{"formula": "AuGa5Mg6", "sg": "Cmmm", "xc": "r2SCAN", "shortest Mg–Au bond length [Å]": 2.84, "shortest Mg–Ga bond length [Å]": 2.85}
{"formula": "Br6CsKPa", "sg": "P-31c", "xc": "r²SCAN+rVV10", "shortest Pa–Br bond length [Å]": 2.81, "shortest K–Br bond length [Å]": 3.27, "shortest Cs–Br bond length [Å]": 3.55}
{"formula": "δ′-Ti2N", "sg": "I41/amd", "xc": "r2SCAN", "shortest Ti–N bond length [Å]": 2.05}
{"formula": "Fe2Li3O6Rh", "sg": "C2/m", "xc": "r²SCAN+U", "shortest Fe–O bond length [Å]": 2.04, "shortest Rh–O bond length [Å]": 2.06, "shortest Li–O bond length [Å]": 2.12}
{"formula": "CsTlHI3", "sg": "Cmcm", "xc": "r²SCAN+rVV10", "shortest H–I bond length [Å]": 1.92, "shortest Tl–I bond length [Å]": 3.32, "shortest Cs–I bond length [Å]": 3.67}
{"formula": "WMoBe4", "sg": "P-3m1", "xc": "r2SCAN", "shortest Be–Be bond length [Å]": 2.18, "shortest Mo–Be bond length [Å]": 2.60, "shortest W–Be bond length [Å]": 2.60}
{"formula": "Br5FePbRb", "sg": "C2/c", "xc": "r²SCAN+U+rVV10", "shortest Fe–Br bond length [Å]": 2.46, "shortest Pb–Br bond length [Å]": 2.90, "shortest Rb–Br bond length [Å]": 3.31}
{"formula": "V2Pd9Al", "sg": "P4/mmm", "xc": "r2SCAN", "shortest V–Pd bond length [Å]": 2.70, "shortest Pd–Al bond length [Å]": 2.73, "shortest Pd–Pd bond length [Å]": 2.73}
{"formula": "FrNaRbSb", "sg": "P-3m1", "xc": "r²SCAN+rVV10", "shortest Na–Sb bond length [Å]": 3.30, "shortest Rb–Na bond length [Å]": 3.77, "shortest Fr–Sb bond length [Å]": 3.93}
{"formula": "CuGd3S7Si", "sg": "P63", "xc": "r2SCAN", "shortest Si–S bond length [Å]": 2.10, "shortest Cu–S bond length [Å]": 2.23, "shortest Gd–S bond length [Å]": 2.79}
{"formula": "CsInBr3", "sg": "P-1", "xc": "r²SCAN+rVV10", "shortest In–Br bond length [Å]": 2.58, "shortest Cs–Br bond length [Å]": 3.61}
{"formula": "CsIrO12P4", "sg": "P21", "xc": "r2SCAN", "shortest P–O bond length [Å]": 1.46, "shortest Ir–O bond length [Å]": 2.03, "shortest Cs–O bond length [Å]": 2.96}
{"formula": "Sn2Y", "sg": "Cmcm", "xc": "r2SCAN", "shortest Sn–Sn bond length [Å]": 2.95, "shortest Y–Sn bond length [Å]": 3.15}
{"formula": "CoMn2O24P6Ti3", "sg": "P1", "xc": "r²SCAN+U", "shortest P–O bond length [Å]": 1.48, "shortest Ti–O bond length [Å]": 1.86, "shortest Co–O bond length [Å]": 1.99, "shortest Mn–O bond length [Å]": 2.16}
{"formula": "TiVGaC", "sg": "P-6m2", "xc": "r2SCAN", "shortest V–C bond length [Å]": 2.04, "shortest Ti–C bond length [Å]": 2.09, "shortest V–Ga bond length [Å]": 2.70, "shortest Ti–Ga bond length [Å]": 2.80}
{"formula": "BaBeCl4", "sg": "Pnna", "xc": "r²SCAN+rVV10", "shortest Be–Cl bond length [Å]": 2.02, "shortest Ba–Cl bond length [Å]": 3.14}